Computed values

Within DFT (r2SCAN), CdSc3N in Pm-3m (in the unit cell of MgSc3N) is found to have a lowest optical phonon at the zone centre (negative if imaginary) of 130.7 cm⁻¹. Within DFT (r2SCAN), LiNbO3-type zinc metatitanate in R3c (-3% uniaxial deformation along [0001]) is found to have a lowest optical phonon at the zone centre (negative if imaginary) of 127.7 cm⁻¹, a mean electronic relative permittivity of 5.630, a long-wavelength refractive index (mean over directions) of 2.373 and a birefringence (extraordinary less ordinary index) of -0.165. MgCdGa4O8 in F-43m was studied in DFT (r2SCAN), where its lowest optical phonon at the zone centre (negative if imaginary) equals 135.4 cm⁻¹, its mean lattice thermal conductivity at 300 K equals 10.65 W/(m K) and its mean lattice thermal conductivity at 300 K with a single isotope of each element equals 10.78 W/(m K). Within DFT (PBEsol), ZrTiMoCu in F-43m is found to have a lowest optical phonon at the zone centre (negative if imaginary) of 164.9 cm⁻¹, an electron-phonon coupling constant λ of 0.388 and an electrons' mean free path at 300 K of 4.919 nm. Cd4SSe3 in R3m (+2% biaxial strain in the (0001) plane) was studied in DFT (PBEsol), where its lowest optical phonon at the zone centre (negative if imaginary) equals 28.54 cm⁻¹. SrPb2Te3 in Immm was studied in PET-OMat-S (machine-learned potential), where its lowest optical phonon at the zone centre (negative if imaginary) equals 23.07 cm⁻¹. PtNO2F6 in Cmmm (under 4.5 GPa) was studied in rVV10, where its lowest optical phonon at the zone centre (negative if imaginary) equals -50.24 cm⁻¹. YScC in P2/m (+2.4% uniaxial strain along [010]) was studied in hybrid DFT (HSE06), where its lowest optical phonon at the zone centre (negative if imaginary) equals 117.7 cm⁻¹. Within DFT (PBEsol), Rb2AuCuSe2 in C2/m is found to have a lowest optical phonon at the zone centre (negative if imaginary) of 24.41 cm⁻¹, a mean electronic relative permittivity of 5.129 and a long-wavelength refractive index (mean over directions) of 2.265. Within PET-OMAD-S (machine-learned potential), LaCuGa6 in P4/mmm is found to have a lowest optical phonon at the zone centre (negative if imaginary) of 27.21 cm⁻¹. MgCd2S2Se in I-4m2 (+2.4% equibiaxial strain in (001)) was studied in DFT (PBEsol), where its lowest optical phonon at the zone centre (negative if imaginary) equals 45.57 cm⁻¹, its mean lattice thermal conductivity at 300 K equals 6.911 W/(m K), its lattice thermal conductivity across the c axis at 300 K equals 7.776 W/(m K) and its mean lattice thermal conductivity at 300 K with a single isotope of each element equals 7.075 W/(m K). Within r2SCAN+D3(BJ), HgB2C8N8 in P-3m1 (+1.5% biaxial strain in the (0001) plane) is found to have a lowest optical phonon at the zone centre (negative if imaginary) of 39.61 cm⁻¹. GdCuO2 in P6_3/mmc was studied in hybrid DFT (HSE06), where its lowest optical phonon at the zone centre (negative if imaginary) equals 31.35 cm⁻¹. Within HSE12s, scandium digermanide (ScGe2) in Cmcm (-1% equibiaxial strain in (001)) is found to have a lowest optical phonon at the zone centre (negative if imaginary) of 90.52 cm⁻¹. Re3SnGe2 in P6/mmm (on the lattice of Mn3SnGe2) was studied in SevenNet-l3i5 (machine-learned potential), where its lowest optical phonon at the zone centre (negative if imaginary) equals -30.32 cm⁻¹. LaPtAs in I4_1md (+1.5% equibiaxial strain in (110)) was studied in DFT (r2SCAN), where its lowest optical phonon at the zone centre (negative if imaginary) equals 36.66 cm⁻¹. Within hybrid DFT (HSE06), YScAg4 in C2/m is found to have a lowest optical phonon at the zone centre (negative if imaginary) of 75.99 cm⁻¹. Fe3PtPd2 in Cmmm was studied in hybrid DFT (HSE06) (remark: doubtful: it relaxed to a cell whose proportions differ from the given one's by over 8%), where its lowest optical phonon at the zone centre (negative if imaginary) equals -257.0 cm⁻¹. Within DFT (r2SCAN), Hf2ScN in P63/mmc (+1.2% uniaxial strain along [11-20]) is found to have a lowest optical phonon at the zone centre (negative if imaginary) of 40.10 cm⁻¹. Within rVV10, trilead tetraoxide (Pb3O4) in P2_1/c is found to have a lowest optical phonon at the zone centre (negative if imaginary) of 47.26 cm⁻¹. Ca3W2As6 in I4/mmm was studied in DFT (r2SCAN), where its lowest optical phonon at the zone centre (negative if imaginary) equals -136.7 cm⁻¹. SiSn in P6_3mc (+2% equibiaxial strain in (0001)) was studied in DFT (PBEsol), where its lowest optical phonon at the zone centre (negative if imaginary) equals 28.31 cm⁻¹. Within hybrid DFT (HSE06), Ni3InSn2 in P6/mmm is found to have a lowest optical phonon at the zone centre (negative if imaginary) of 82.78 cm⁻¹. Within PET-OMAD-S (machine-learned potential), Ta3ZrW2 in P4/mmm (+1% uniaxial deformation along [001]) is found to have a lowest optical phonon at the zone centre (negative if imaginary) of 62.90 cm⁻¹. Nb2CSe2 in R-3m was studied in rVV10, where its lowest optical phonon at the zone centre (negative if imaginary) equals 102.8 cm⁻¹. YPt3Ge in P4mm was studied in DFT (PBEsol), where its lowest optical phonon at the zone centre (negative if imaginary) equals 84.52 cm⁻¹, its resistivity from phonons at 300 K (in the basal plane) equals 20.83 μΩ cm, its resistivity from phonons at 300 K (along c) equals 13.51 μΩ cm, its electron-phonon coupling constant λ equals 0.338 and its electrons' mean free path at 300 K equals 8.663 nm. Within PET-OMAD-S (machine-learned potential), HfSeH2 in Pmn2_1 is found to have a lowest optical phonon at the zone centre (negative if imaginary) of 101.6 cm⁻¹. LaBiO4 in C2/c was studied in SevenNet-l3i5 (machine-learned potential), where its lowest optical phonon at the zone centre (negative if imaginary) equals 85.30 cm⁻¹. Within SOGGA, BaMgS2 in Cmcm is found to have a lowest optical phonon at the zone centre (negative if imaginary) of -49.33 cm⁻¹. Within SevenNet-l3i5 (machine-learned potential), CdPb2Se3 in P-3m1 (in the unit cell of MgPb2Se3) is found to have a lowest optical phonon at the zone centre (negative if imaginary) of 42.24 cm⁻¹. Within DFT (r2SCAN), TlBiF6 in R-3m is found to have a lowest optical phonon at the zone centre (negative if imaginary) of -49.32 cm⁻¹ and a mean electronic relative permittivity of 2.809. InAl5P4Bi2 in P3m1 was studied in PET-MAD-S 1.6 (machine-learned potential), where its lowest optical phonon at the zone centre (negative if imaginary) equals 22.30 cm⁻¹.